DFT results

L12 AgPt₃, +1.6% uniaxial strain along [001] / LDA / lowest zone-centre optic mode frequency (negative when imaginary): 121.9 cm-1
Mg₂ZnTe₃ (magnesium zinc telluride) (Cc), temperature: 300, grain: 50, mass of: Mg, mass: 65.4 / Boltzmann equation in r2SCAN, with Mg's mass set to 65.4 / directionally averaged κL at 300 K from the r2SCAN phonon BTE with one element's mass altered: 10.07 W/m-K / maximum directional κL at 300 K from the r2SCAN phonon Boltzmann transport equation with one element's mass modified: 10.72 W/m-K / r2SCAN BTE phonon thermal conductivity κph in the direction of poorest heat conduction at 300 K, with one element assigned a different mass: 9.62 W/m-K / r2SCAN-BTE phonon thermal conductivity anisotropy factor (highest/lowest direction) at 300 K after changing the atomic mass of one element: 1.11 / orientationally averaged lattice thermal conductivity κl at 300 K with monoisotopic elements and mass substitution on one species (Peierls–Boltzmann equation, r2SCAN): 10.34 W/m-K / mean relative phonon linewidth at 300 K (BTE, r2SCAN, one element's mass changed): 1.06 %
AsS₂ (P-1) / r2SCAN+rVV10 / energy above the convex hull: 78 meV per atom / cohesion energy: 3.14 eV atom⁻¹ / density: 3.18 g/cc
C2H2N8O3Pb (C2/c) / r2SCAN+rVV10 / vibrational contribution to the free energy at 50 K: 145 meV per atom / vibrational contribution to the free energy at 100 K: 143 meV per atom / vibrational contribution to the free energy at 200 K: 135 meV per atom / vibrational contribution to the free energy at 298 K: 122 meV per atom / vibrational contribution to the free energy at 600 K: 57 meV per atom / vibrational contribution to the free energy at 1000 K: -73 meV per atom
Ca4PtZn3 (Pmm2) / r²SCAN / elastic constant C11: 49.8 GPa / elastic constant C12: 29.8 GPa / elastic constant C13: 31.1 GPa / elastic constant C22: 71.6 GPa / elastic constant C23: 31.4 GPa / elastic constant C33: 60.3 GPa
Ba₈Ge₂Si (C2/m) / r²SCAN / G: 9.7 GPa / elastic modulus: 24.5 GPa / Poisson's ratio: 0.26 / density: 4.53 g/cc / incompressibility K: 16.4 GPa / A^U: 0.49
cubic Ta₃Al₂C (110)/fcc Cu (110) junction, fit 2 / r2SCAN+rVV10 / ideal work of separation (W_sep): 3.81 J/m^2 / minimum distance across the interface d_min: 2.27 Å / junction contact potential: -0.417 eV
CsCl-type RhIn (Pm-3m) / r2SCAN+rVV10 / electronic density of states near the Fermi level (within about 0.2 eV): 0.588 states/eV per atom / Fermi-surface average of vF: 4.144 10⁵ m/s
Y₃TaO₇ (yttrium tantalum oxide) (P-1), substitutional P impurity at the O site (PO) (site 1 of 7), 1 in 28 / HSE06 / ΔE_sub: 6.6 eV
In₇HfO₁₂ (indium hafnium oxide) (R-3) / r²SCAN / G: 57 GPa / elastic modulus: 152 GPa
SrNi5Sn3 (Cmcm) / r²SCAN / unscreened Drude plasma frequency ħω_p: 2.88 eV / lowest bare plasma energy over all polarisations: 2.38 eV / energy of the lowest-lying plasmon: 13.93 eV / localized surface plasmon resonance quality factor −ε1/ε2 at 633 nm: 0.36 / solar absorptance at zero transmittance: 41 % / luminous transmittance T_lum for a 10 nm thin film: 35 %
cubic MgS (100)/tetragonal PbTiO₃ (100) junction / r2SCAN+rVV10 / ideal work of separation (W_sep): 0.694 J/m^2 / minimum distance across the interface d_min: 2.09 Å / interface dipole: 0.476 eV
Sc-Ni-Rh-Pt compound ScNiRhPt (Pmmm) / r2SCAN with spin–orbit coupling / spin magnetization: 0.21 T
Zn₄MnSe₅ (zinc manganese selenide) (Cm) / r²SCAN / average QTAIM charge of Zn: 0.83 e / average QTAIM charge of Mn: 1.13 e / average QTAIM charge of Se: -0.89 e
Si5O6N4H4 (I-4) / r2SCAN+rVV10 / computed Eg: 4.7 eV
Au₃VSe₄ (gold vanadium selenide) (P-43m), +1.5% biaxial strain in the (110) plane, other dimensions held / r2SCAN+rVV10 / E_strained − E_unstrained: 2.907 meV per atom / half-trace of the in-plane stress tensor (compression negative): 1.145 GPa